Computed values

[SCAN] VPtAl2 in P4/mmm: cell volume V (4 atoms) = 55.76 Å³
[HSE] Sc3SnO in Pm-3m: cell volume V (5 atoms) = 86.84 Å³